At the r2SCAN+U level, rhombohedral bismuth iron oxide [R3c] shows a thermal pressure coefficient along the a axis at 300 K of 3.0 MPa/K, a temperature derivative of thermal pressure in the b direction at 300 K of 3.0 MPa/K and a thermal pressure coefficient along the c axis at 300 K of 2.6 MPa/K.
At the r2SCAN+rVV10 level, Cd2ZnSe3 [Imm2] shows a thermal pressure coefficient along the a axis at 300 K of 0.85 MPa/K, a temperature derivative of thermal pressure in the b direction at 300 K of 0.82 MPa/K and a thermal pressure coefficient along the c axis at 300 K of 0.86 MPa/K.
At the r2SCAN+rVV10 level, Al₂SbAs [I4̄2d] shows a thermal pressure coefficient along the a axis at 300 K of 0.90 MPa/K, a temperature derivative of thermal pressure in the b direction at 300 K of 0.90 MPa/K and a thermal pressure coefficient along the c axis at 300 K of 0.87 MPa/K.
According to r²SCAN, Co₃Ru [P6̄m2] has a thermal pressure coefficient along the a axis at 300 K of 8.8 MPa/K, a temperature derivative of thermal pressure in the b direction at 300 K of 8.8 MPa/K and a thermal pressure coefficient along the c axis at 300 K of 11.3 MPa/K.
According to r²SCAN, corundum-type In2O3 [R-3c] has a thermal pressure coefficient along the a axis at 300 K of 3.4 MPa/K, a temperature derivative of thermal pressure in the b direction at 300 K of 3.4 MPa/K and a thermal pressure coefficient along the c axis at 300 K of 3.0 MPa/K.
At the r²SCAN level, CoNi₄ [R3̄m] shows a thermal pressure coefficient along the a axis at 300 K of 7.5 MPa/K, a temperature derivative of thermal pressure in the b direction at 300 K of 7.5 MPa/K and a thermal pressure coefficient along the c axis at 300 K of 6.9 MPa/K.
At the r²SCAN level, β-elemental tantalum [P4₂/mnm] shows a thermal pressure coefficient along the a axis at 300 K of 3.0 MPa/K, a temperature derivative of thermal pressure in the b direction at 300 K of 3.0 MPa/K and a thermal pressure coefficient along the c axis at 300 K of 3.8 MPa/K.
At the r²SCAN level, MgZnS₂ [P4̄m2] shows a thermal pressure coefficient along the a axis at 300 K of 1.3 MPa/K, a temperature derivative of thermal pressure in the b direction at 300 K of 1.3 MPa/K and a thermal pressure coefficient along the c axis at 300 K of 1.2 MPa/K.
At the r²SCAN level, tetragonal yttrium dicarbide shows a thermal pressure coefficient along the a axis at 300 K of 3.5 MPa/K, a temperature derivative of thermal pressure in the b direction at 300 K of 3.5 MPa/K and a thermal pressure coefficient along the c axis at 300 K of 2.6 MPa/K.